Calculated properties

Q: What does r2SCAN meta-GGA give for AgZnPS4 (No. 33)?
A: The powder d_eff is 10.7 pm/V, the largest nonlinear optical coefficient d with fundamental and second harmonic polarised in the same direction is 19.9 pm/V and the Miller's rule coefficient Δ is 0.096 pm/V.

Task: estimate the r2SCAN meta-GGA result for YP3O9 (No. 9).
Answer: powder d_eff 0.46 pm/V, largest nonlinear optical coefficient d with fundamental and second harmonic polarised in the same direction 0.75 pm/V and Miller's rule coefficient Δ 0.157 pm/V

Q: What does r2SCAN meta-GGA give for LaAlWO6 (No. 149)?
A: The powder d_eff is 2.84 pm/V, the largest nonlinear optical coefficient d with fundamental and second harmonic polarised in the same direction is 4.11 pm/V and the Miller's rule coefficient Δ is 0.092 pm/V.